Task: estimate the r2SCAN meta-GGA result for strontium hexafluorosilicate (space group R-3, No. 148) (remark: has imaginary modes; without LO-TO splitting).
Answer: highest phonon wavenumber at q = 0 (without LO–TO splitting) 720 1/cm

Q: What does EAM (force field) give for MgTa2Ti (space group P4/mmm, No. 123) (remark: without LO-TO splitting)?
A: The highest phonon wavenumber at q = 0 (without LO–TO splitting) is 272 1/cm.

Q: What does DFT (PBEsol) give for PbSnS2 (space group C2/m, No. 12) (remark: without LO-TO splitting)?
A: The highest phonon wavenumber at q = 0 (without LO–TO splitting) is 230 1/cm.

Q: What does r2SCAN meta-GGA give for AuAg3 (space group I4/mmm, No. 139) (-3% biaxial strain in the (001) plane) (remark: without LO-TO splitting)?
A: The highest phonon wavenumber at q = 0 (without LO–TO splitting) is 158 1/cm.

Q: What does r2SCAN meta-GGA give for KHSiO3 (space group Cmce, No. 64) (remark: has imaginary modes; without LO-TO splitting)?
A: The highest phonon wavenumber at q = 0 (without LO–TO splitting) is 2791 1/cm.

Task: estimate the DFT (PBEsol) result for ZrWSi (space group Pnma, No. 62) (remark: without LO-TO splitting).
Answer: highest phonon wavenumber at q = 0 (without LO–TO splitting) 405 1/cm

Task: estimate the SevenNet-l3i5 (machine-learned potential) result for ScPt6Cd (space group P4/mmm, No. 123) (remark: without LO-TO splitting).
Answer: highest phonon wavenumber at q = 0 (without LO–TO splitting) 238 1/cm

Q: What does r2SCAN meta-GGA give for magnesium molybdate (space group P2/c, No. 13) (remark: without LO-TO splitting)?
A: The highest phonon wavenumber at q = 0 (without LO–TO splitting) is 891 1/cm.